First-principles data

Hg(PF6)I (P1) was studied in r2SCAN + SOC, where its valence spin splitting equals 22 meV, its valence spin splitting coefficient α equals 0.17 eV Å, its conduction spin splitting equals 47 meV and its conduction spin splitting coefficient α equals 0.85 eV Å.
Within r2SCAN + SOC, Ag1 As1 Cl6 Rb2 (Fm-3m) is found to have a valence spin splitting of 0.00 meV, a valence spin splitting coefficient α of 0.00 eV Å, a conduction spin splitting of 0.00 meV and a conduction spin splitting coefficient α of 0.00 eV Å.
Within r2SCAN + SOC, K3 O3 S1 V1 (P21/m) is found to have a valence spin splitting of 0.00 meV, a valence spin splitting coefficient α of 0.00 eV Å, a conduction spin splitting of 0.00 meV and a conduction spin splitting coefficient α of 0.00 eV Å.
Within r2SCAN + SOC, Br2 F4 K2 Se1 (I4/mmm) is found to have a valence spin splitting of 0.00 meV, a valence spin splitting coefficient α of 0.00 eV Å, a conduction spin splitting of 0.00 meV and a conduction spin splitting coefficient α of 0.00 eV Å.
Within r2SCAN + SOC, Br8 Cs1 Rb1 Tl2 (I-4) is found to have a valence spin splitting of 0.00 meV and a conduction spin splitting of 0.00 meV.
Within r2SCAN + SOC, C9H7AgN2 (P21) is found to have a valence spin splitting of 7 meV and a conduction spin splitting of 0.00 meV.
Cl6 Mg1 Rb2 Zn1 (R-3m) was studied in r2SCAN + SOC, where its valence spin splitting equals 0.00 meV, its valence spin splitting coefficient α equals 0.00 eV Å, its conduction spin splitting equals 0.00 meV and its conduction spin splitting coefficient α equals 0.00 eV Å.
C10H16N6O4S (P-1) was studied in r2SCAN + SOC, where its valence spin splitting equals 0.00 meV, its valence spin splitting coefficient α equals 0.00 eV Å, its conduction spin splitting equals 0.00 meV and its conduction spin splitting coefficient α equals 0.00 eV Å.
tetrachlorodiborane(4) (B2Cl4) (Pbca) was studied in r2SCAN + SOC, where its valence spin splitting equals 0.00 meV, its valence spin splitting coefficient α equals 0.00 eV Å, its conduction spin splitting equals 0.00 meV and its conduction spin splitting coefficient α equals 0.00 eV Å.
Within r2SCAN + SOC, Na3Li3CdCl8 (R-3m) is found to have a valence spin splitting of 0.00 meV, a valence spin splitting coefficient α of 0.00 eV Å, a conduction spin splitting of 0.00 meV and a conduction spin splitting coefficient α of 0.00 eV Å.
Ba5 Cu2 S6 (Pbam) was studied in r2SCAN + SOC, where its valence spin splitting equals 0.00 meV, its valence spin splitting coefficient α equals 0.00 eV Å, its conduction spin splitting equals 0.00 meV and its conduction spin splitting coefficient α equals 0.00 eV Å.
F1 O4 S1 Tl3 (P-43m) was studied in r2SCAN + SOC, where its valence spin splitting equals 0.00 meV and its conduction spin splitting equals 0.00 meV.
dipotassium tritelluride (K2Te3) (Pnma) was studied in r2SCAN + SOC, where its valence spin splitting equals 0.00 meV, its valence spin splitting coefficient α equals 0.00 eV Å, its conduction spin splitting equals 0.00 meV and its conduction spin splitting coefficient α equals 0.00 eV Å.
Rb2Ti(PO4)2 (P-3) was studied in r2SCAN + SOC, where its valence spin splitting equals 0.00 meV, its valence spin splitting coefficient α equals 0.00 eV Å, its conduction spin splitting equals 0.00 meV and its conduction spin splitting coefficient α equals 0.00 eV Å.
Cl6 N1 Y3 (P-1) was studied in r2SCAN + SOC, where its valence spin splitting equals 0.00 meV, its valence spin splitting coefficient α equals 0.00 eV Å, its conduction spin splitting equals 0.00 meV and its conduction spin splitting coefficient α equals 0.00 eV Å.
CsScBr4 (C2/c) was studied in r2SCAN + SOC, where its valence spin splitting equals 0.00 meV, its valence spin splitting coefficient α equals 0.00 eV Å, its conduction spin splitting equals 0.00 meV and its conduction spin splitting coefficient α equals 0.00 eV Å.
Ba3 Cl2 O4 Te1 (Amm2) was studied in r2SCAN + SOC, where its valence spin splitting equals 12 meV and its conduction spin splitting equals 68 meV.
C17H18N2OS (P-1) was studied in r2SCAN + SOC, where its valence spin splitting equals 0.00 meV, its valence spin splitting coefficient α equals 0.00 eV Å, its conduction spin splitting equals 0.00 meV and its conduction spin splitting coefficient α equals 0.00 eV Å.
Within r2SCAN + SOC, Cd1 Li1 Na1 Te2 (P3m1) is found to have a valence spin splitting of 0.00 meV, a conduction spin splitting of 5 meV and a conduction spin splitting coefficient α of 0.33 eV Å.
Within r2SCAN + SOC, Cl8 K1 Pb2 Sb1 (P2/m) is found to have a valence spin splitting of 0.00 meV, a valence spin splitting coefficient α of 0.00 eV Å, a conduction spin splitting of 0.00 meV and a conduction spin splitting coefficient α of 0.00 eV Å.
Within r2SCAN + SOC, I3 Rb1 Yb1 (Pnma) is found to have a valence spin splitting of 0.00 meV, a valence spin splitting coefficient α of 0.00 eV Å, a conduction spin splitting of 0.00 meV and a conduction spin splitting coefficient α of 0.00 eV Å.
Within r2SCAN + SOC, Cs2PdI2Cl2 (Cmmm) is found to have a valence spin splitting of 0.00 meV, a valence spin splitting coefficient α of 0.00 eV Å, a conduction spin splitting of 0.00 meV and a conduction spin splitting coefficient α of 0.00 eV Å.
Within r2SCAN + SOC, yttrium(III) selenate (Y2(SeO4)3) (R-3c) is found to have a valence spin splitting of 0.00 meV, a valence spin splitting coefficient α of 0.00 eV Å, a conduction spin splitting of 0.00 meV and a conduction spin splitting coefficient α of 0.00 eV Å.
Within r2SCAN + SOC, Cl6 Cs1 K1 Pb1 (P312) is found to have a valence spin splitting of 16 meV and a conduction spin splitting of 0.00 meV.